Calculated properties

Crystal, Symmetry, Case, Functional, Remark, Surface formation energy [J/m^2]
PbMg7Sc16O32 (lead magnesium scandium oxide), P-43m, (110) surface, r2SCAN, -, 1.65
SrLa2Cu6, P6/mmm, "(10-10) surface, 6.4 Å film", HSEsol, doubtful: it includes the strain energy of another functional's geometry, 1.18
Cs2NaSbCl6 double perovskite, Fm-3m, (111) surface, r²SCAN+rVV10, -, 0.28
Sc-Au-Sn compound Sc2Au2Sn, P4/mbm, (201) surface, r2SCAN, -, 1.11